When C$_{30}$H$_{26}$F$_{8}$N$_{4}$O$_{2}$ [#2] is calculated with r2SCAN+rVV10, the volume of the unit cell is 634.9 Å³ and the number of atoms in the cell is 70.
When Er2C2Se [C2/c] is calculated with DFT (r2SCAN), the volume of the unit cell (Z = 4) is 350.4 Å³.